Calculated properties

Compound, Space group, Method, Result
AcSBr, P4/nmm, r2SCAN, unit-cell volume (Z = 2) 192.9 Å³; volume per atom 32.15 Å³
NbSeS, P-3m1, rev-vdW-DF2, unit-cell volume 248.0 Å³; number of atoms in the cell 12
WMoRuNi, Pmm2, HSE06, unit-cell volume 54.87 Å³; number of atoms in the cell 4
Ag2BiS3, P21/c, PBEsol, unit-cell volume 559.3 Å³; number of formula units Z 4
HfTa₂WC₄, R3m, MACE-MPA-0 (machine-learned potential), unit-cell volume (hexagonal axes) 269.5 Å³; number of atoms in the cell 24
Sr₂YbCu₂O₄Cl₂, I4/mmm, r2SCAN, unit-cell volume 339.2 Å³; number of atoms in the cell 22; volume per atom 15.42 Å³
cesium-I, -, PET-OMat-S (machine-learned potential), unit-cell volume 229.5 Å³; number of atoms in the cell 2
Na5LiO3, C2/m, PBE, unit-cell volume (36 atoms) 488.2 Å³; volume per atom 13.56 Å³
boron trichloride, P6₃/m, r2SCAN+rVV10, unit-cell volume 198.4 Å³; number of atoms in the cell 8; volume per atom 24.80 Å³
hcp magnesium, P6₃/mmc, PBE+D3, unit-cell volume 43.44 Å³; number of atoms in the cell 2
Ca2Rh3As, R-3m, r2SCAN+rVV10, unit-cell volume (hexagonal axes) 311.5 Å³; number of atoms in the cell 18
ScNi₄In, F4̄3m, r2SCAN+rVV10, unit-cell volume 315.8 Å³; number of formula units Z 4